First-principles data

| Compound | Symmetry | Functional | Result |
|---|---|---|---|
| Cd₃HgSeS₃ | Imm2 | MACE-MPA-0 (machine-learned potential) | unit cell volume 878.3 Å³; number of formula units Z 4 |
| tin sulfide SnS₃ | P1̄ | r²SCAN+rVV10 | unit cell volume (Z = 16) 1593 Å³; volume per atom 24.89 Å³ |
| titanium dioxide | P4₂/nmc | r2SCAN | unit-cell volume (Z = 2) 59.04 Å³ |
| SrPdZn3 | I4mm | AM05 | volume of the conventional unit cell 197.0 Å³; number of atoms in the cell 10 |
| AgMg2WO6 | P21/c | r2SCAN | cell volume (Z = 2) 226.2 Å³ |
| cobalt nickel zinc silicide CoNi₄Zn₂Si₈ | I4/m | r2SCAN | cell volume (30 atoms) 392.4 Å³ |
| P2Pd | I4/mmm | PBE+D3(BJ) | unit cell volume 86.90 Å³; number of formula units Z 2; volume per atom 14.48 Å³ |
| cadmium iodide CdI | P3̄m1 | optB86b-vdW | volume of the unit cell 149.3 Å³; number of formula units Z 2 |